Computed values

HSE06 with spin-orbit coupling predicts that PdMgTe in F-43m has a HSE06+SOC band gap of 0.00 eV and an E_inv (HSE06, negative for inverted bands) of -1.31 eV.